DFT results

DFT-HSE06 run on YCr(BO₃)₂ [#148] (remark: the magnetic order is undecided) finished: total spin moment = 0.00 μB/formula unit
DFT-r2SCAN run on Zr₂NbAl [#131] (remark: the magnetic order is undecided) finished: total spin moment = 0.47 μB/formula unit
r²SCAN+rVV10 run on VAu₃ [#221] (remark: other calculations of this phase find no net moment) finished: total spin moment = 3.55 μB/formula unit
DFT-r2SCAN run on indium manganite [#9] finished: total spin moment = 4.0 μB/formula unit
DFT-r2SCAN run on Ni₃CdZn₂ [#160] finished: total spin moment = 0.00 μB/formula unit
DFT-HSE06 run on Ba₃Sc₂Cr₂As₂O₅ [#139] finished: total spin moment = 0.00 μB/formula unit
DFT-HSE06 run on FeIr₂Rh [#119] (remark: other calculations of this phase find no net moment) finished: total spin moment = 3.91 μB/formula unit
DFT-r2SCAN run on Ba₂CrPaS₆ [#14] finished: total spin moment = 0.00 μB/formula unit
DFT-r2SCAN run on CaWN3 [C2/m] finished: total spin moment = 0.00 μB/formula unit
DFT-r2SCAN run on hafnium(IV) nitride [#11] finished: total spin moment = 0.00 μB/formula unit
DFT-r2SCAN run on Li3Mn8Ga5 [Pm-3m] finished: total spin moment = 0.00 μB/formula unit
DFT-r2SCAN run on KLiF₂ [#122] finished: total spin moment = 0.00 μB/formula unit
DFT-r2SCAN run on RbKCN2 [P-3m1] finished: total spin moment = 0.00 μB/formula unit
DFT-r2SCAN run on LuBi(BO3)2 [R-3] finished: total spin moment = 0.00 μB/formula unit
DFT-r2SCAN run on Ti₂VGe₂ [#127] finished: total spin moment = 0.00 μB/formula unit
DFT-r2SCAN run on B11C12N9 [P-6m2] finished: total spin moment = 0.00 μB/formula unit
HSEsol run on K₅CuSb₂ [#166] finished: total spin moment = 0.00 μB/formula unit
DFT-r2SCAN run on CuAsO₃ [#52] finished: total spin moment = 0.00 μB/formula unit
DFT-PBEsol run on RbCuInF₆ [#163] (remark: another spin order may be lower) finished: total spin moment = 1.00 μB/formula unit
DFT-r2SCAN run on LaPtAl [P-62m] finished: total spin moment = 0.00 μB/formula unit
DFT-PBEsol run on Tl₄CuSe₃ [#160] finished: total spin moment = 0.00 μB/formula unit
DFT-HSE06 run on Ge₂TeSe [#160] finished: total spin moment = 0.00 μB/formula unit
DFT-r2SCAN run on CaTiN₂ [#129] finished: total spin moment = 0.00 μB/formula unit
r²SCAN+U run on Cs₂Mn₂O₅ [#199] finished: total spin moment = 6.00 μB/formula unit
DFT-PBEsol run on Zr₂VRu₃Si₃ [#38] (remark: another spin order may be lower) finished: total spin moment = 1.20 μB/formula unit
DFT-HSE06 run on CsMoBr₆ [#166] finished: total spin moment = 1.00 μB/formula unit
DFT-r2SCAN run on NpS₂ [#225] finished: total spin moment = 3.0 μB/formula unit
revTPSS run on ilmenite FeTiO3 [R-3] finished: total spin moment = 4.0 μB/formula unit
DFT-r2SCAN run on La₃PtSi₃ [#44] (remark: the magnetic order is undecided) finished: total spin moment = 0.62 μB/formula unit
DFT-PBEsol run on BaAuNiF₆ [#5] (remark: another spin order may be lower) finished: total spin moment = 1.00 μB/formula unit
DFT-r2SCAN run on Ta₃WMoC₄ [#160] finished: total spin moment = 0.00 μB/formula unit
DFT-r2SCAN run on HfTa2C3 [P4/nmm] finished: total spin moment = 0.00 μB/formula unit